DFT results

[DFT (r2SCAN)] Y2PdPt4Ga3 (space group No. 115): electrons per atom (filled shells, Ga 4s) = 1.2, band centre from the Fermi level (filled shells, Ga 4s) = -7.15 eV, electrons per atom (filled shells, Ga 4p) = 2.3, band centre from the Fermi level (filled shells, Ga 4p) = -3.69 eV
[DFT (r2SCAN)] Mg5AgAu2In2 (space group P4/mbm): electrons per atom (filled shells, Ag 4d) = 9.9, band centre from the Fermi level (filled shells, Ag 4d) = -5.60 eV, electrons per atom (filled shells, Au 5d) = 9.8, band centre from the Fermi level (filled shells, Au 5d) = -5.29 eV, electrons per atom (filled shells, In 5s) = 1.5, band centre from the Fermi level (filled shells, In 5s) = -5.20 eV
[DFT (r2SCAN)] Ag3Au12Al (space group No. 123): electrons per atom (filled shells, Ag 4d) = 9.9, band centre from the Fermi level (filled shells, Ag 4d) = -4.56 eV, electrons per atom (filled shells, Au 5d) = 9.7, band centre from the Fermi level (filled shells, Au 5d) = -4.53 eV, electrons per atom (filled shells, Al 3p) = 2.5, band centre from the Fermi level (filled shells, Al 3p) = -4.66 eV
[DFT (r2SCAN)] CaPdO3 (space group No. 62): electrons per atom (filled shells, Pd 4d) = 7.9, band centre from the valence band top (filled shells, Pd 4d) = -3.83 eV, electrons per atom (filled shells, O 2p) = 5.0, band centre from the valence band top (filled shells, O 2p) = -2.58 eV
[DFT (r2SCAN)] Li2HgZnF6 (space group No. 146): electrons per atom (filled shells, Hg 5d) = 9.9, band centre from the valence band top (filled shells, Hg 5d) = -3.56 eV, electrons per atom (filled shells, Zn 3d) = 10, band centre from the valence band top (filled shells, Zn 3d) = -2.71 eV, electrons per atom (filled shells, F 2p) = 5.8, band centre from the valence band top (filled shells, F 2p) = -2.21 eV
[DFT (r2SCAN)] Hf3CoNi2Al3 (space group No. 189): electrons per atom (filled shells, Al 3p) = 2.4, band centre from the Fermi level (filled shells, Al 3p) = -3.14 eV
[DFT (r2SCAN)] SmB2C2 (space group No. 127): electrons per atom (filled shells, Sm 5d) = 1.8, band centre from the Fermi level (filled shells, Sm 5d) = -4.35 eV, electrons per atom (filled shells, B 2p) = 2.2, electrons per atom (filled shells, C 2p) = 3.4, band centre from the Fermi level (filled shells, C 2p) = -5.33 eV
[r2SCAN+rVV10] C14H22I2N2O4PtS2 (space group No. 2): electrons per atom (filled shells, C 2p) = 2.9, band centre from the valence band top (filled shells, C 2p) = -5.63 eV, electrons per atom (filled shells, O 2p) = 4.7, band centre from the valence band top (filled shells, O 2p) = -4.30 eV, electrons per atom (filled shells, S 3p) = 2.7, band centre from the valence band top (filled shells, S 3p) = -5.15 eV
[DFT (r2SCAN)] LaYMg2Au4 (space group No. 166): electrons per atom (filled shells, Au 5d) = 9.7, band centre from the Fermi level (filled shells, Au 5d) = -4.96 eV
[DFT (r2SCAN)] YRhPdSi2 (space group I-4m2): electrons per atom (filled shells, Si 3p) = 2.9, band centre from the Fermi level (filled shells, Si 3p) = -3.96 eV
[DFT (r2SCAN)] Mn2Fe (space group No. 63): electrons per atom (filled shells, Mn 3d) = 5.7, band centre from the Fermi level (filled shells, Mn 3d) = -2.87 eV, electrons per atom (filled shells, Fe 3d) = 6.8, band centre from the Fermi level (filled shells, Fe 3d) = -2.56 eV
[DFT (r2SCAN)] Y2Ir3PdGa4 (space group No. 115): electrons per atom (filled shells, Ga 4s) = 1.1, band centre from the Fermi level (filled shells, Ga 4s) = -7.25 eV, electrons per atom (filled shells, Ga 4p) = 2.2, band centre from the Fermi level (filled shells, Ga 4p) = -3.59 eV